Calculated properties

Task: estimate the PBEsol, quasi-harmonic to first order result for Zr5Sb3P (P63/mcm).
Answer: PBEsol mean coefficient of linear thermal expansion (CLTE) between 300 and 1000 K 10.7 ×10⁻⁶ K⁻¹, average linear thermal expansion coefficient at 300 K (PBEsol) 10.2 ×10⁻⁶ K⁻¹, average Grüneisen parameter at 300 K (PBEsol) 1.83 and PBEsol thermal pressure coefficient at 300 K 3.56 MPa/K

Q: What does PBEsol, quasi-harmonic to first order give for CsCl-type TbZn?
A: The PBEsol mean coefficient of linear thermal expansion (CLTE) between 300 and 1000 K is 12.8 ×10⁻⁶ K⁻¹, the average linear thermal expansion coefficient at 300 K (PBEsol) is 12.3 ×10⁻⁶ K⁻¹, the average Grüneisen parameter at 300 K (PBEsol) is 1.25 and the PBEsol thermal pressure coefficient at 300 K is 2.40 MPa/K.

Q: What does PBEsol, quasi-harmonic to first order give for YbRhIn4 (Pmma)?
A: The PBEsol mean coefficient of linear thermal expansion (CLTE) between 300 and 1000 K is 15.6 ×10⁻⁶ K⁻¹, the average linear thermal expansion coefficient at 300 K (PBEsol) is 15.2 ×10⁻⁶ K⁻¹, the average Grüneisen parameter at 300 K (PBEsol) is 1.82 and the PBEsol thermal pressure coefficient at 300 K is 3.35 MPa/K.